DFT results

| compound | symmetry | theory | root mean square Fermi speed [×10⁶ m/s] | coupling weighted logarithmic mean phonon energy [meV] | coupling weighted root mean square phonon energy [meV] | lambda times mean square phonon energy [meV²] | phonon energy below which half of lambda lies [meV] | highest phonon energy [meV] |
|---|---|---|---|---|---|---|---|---|
| tetragonal Ta2Ge | I4/mcm, #140 | PBEsol + spin-orbit coupling | 0.28 | 13 | 15 | 110 | 13 | 38 |